- amorphous TiHfBaOx (Ti:Hf:Ba = 74:19:7): r2SCAN+rVV10 (remark: a learned potential made the glass) electronic dielectric constant 5.12, static dielectric constant 27.6
- amorphous Ge–Se (22 at.% Ge and 78 at.% Se): r2SCAN+rVV10 (remark: a learned potential made the glass) electronic dielectric constant 6.35, static dielectric constant 8.08
- amorphous SnMgSiOx (Sn:Mg:Si = 66:25:9): r2SCAN+rVV10 (remark: a learned potential made the glass) electronic dielectric constant 3.78, static dielectric constant 12.2
- amorphous Zn61Sn32Al7 oxide: r2SCAN+rVV10 (remark: a learned potential made the glass) electronic dielectric constant 4.14, static dielectric constant 13.9
- amorphous Al44Si26B18Mg12 oxynitride with 8% N: r2SCAN+rVV10 (remark: a learned potential made the glass) electronic dielectric constant 2.63, static dielectric constant 6.79
- amorphous zirconium germanium tellurium oxide (Zr/(Zr+Ge+Te) = 0.32, Ge/(Zr+Ge+Te) = 0.05): r2SCAN+rVV10 (remark: a learned potential made the glass) electronic dielectric constant 4.29, static dielectric constant 20.8
- amorphous Si-Al-O-N (cation ratio Si:Al = 66:34, N/(N+O) = 0.4): r2SCAN+rVV10 (remark: a learned potential made the glass) electronic dielectric constant 3.12, static dielectric constant 7.62
- amorphous As–Se–S (27 at.% As, 43 at.% Se and 30 at.% S): r2SCAN+rVV10 (remark: a learned potential made the glass) electronic dielectric constant 7.02, static dielectric constant 9.25
- amorphous Al60La40 oxide: r2SCAN+rVV10 (remark: a learned potential made the glass) electronic dielectric constant 3.43, static dielectric constant 14.7
- amorphous TiNbOx (Ti:Nb = 70:30): r2SCAN+rVV10 (remark: a learned potential made the glass) electronic dielectric constant 5.15, static dielectric constant 27.3
- amorphous Zr34La31Mg24Hf11 oxynitride with 12% N: r2SCAN+rVV10 (remark: a learned potential made the glass) electronic dielectric constant 4.50, static dielectric constant 22.3
- amorphous SiMgOx (Si:Mg = 61:39): r2SCAN+rVV10 (remark: a learned potential made the glass) electronic dielectric constant 2.45, static dielectric constant 6.22